Simulation summary

Calculations on Ca3MgAlCO2N (R3m) with HSE06 yield a unit cell volume (hexagonal axes) of 361.5 Å³ and a number of atoms in the cell of 27.
With optB86b-vdW, we obtain for CsGaCl3 (Pm-3m) a unit-cell volume (5 atoms) of 135.3 Å³.
With WC, we obtain for cubic SrTiO3 (Pm-3m) a unit cell volume of 59.04 Å³ and a number of atoms in the cell of 5.
With B3LYP, we obtain for C14 YOs2 (P63/mmc) a volume of the unit cell (Z = 4) of 220.3 Å³.
With vdW-DF2, we obtain for CaSnF6 (P312) a unit cell volume (Z = 1) of 127.9 Å³.
Calculations on zinc blende cadmium(II) sulfide with r2SCAN+rVV10 yield a cell volume (8 atoms) of 200.3 Å³ and a volume per atom of 25.04 Å³.
Calculations on molybdenum hemicarbide (I4/mcm) with PBEsol yield a cell volume V (Z = 4) of 137.6 Å³.
With r2SCAN, we obtain for Zn4SiN4 (Cmcm) a volume of the unit cell of 387.4 Å³ and a number of formula units Z of 4.
With r2SCAN, we obtain for Heusler Co2NbGa a conventional cell volume of 207.7 Å³, a number of atoms in the cell of 16 and a volume per atom of 12.98 Å³.
With r2SCAN, we obtain for SrMg4Ge3 (P4/mmm) a conventional cell volume (Z = 1) of 180.6 Å³.
With PBEsol, we obtain for La4Zn4As3P (Imm2) a unit cell volume (24 atoms) of 511.5 Å³.
With r2SCAN, we obtain for NaLaHfSnO6 (I-4) a unit cell volume (20 atoms) of 260.6 Å³ and a volume per atom of 13.03 Å³.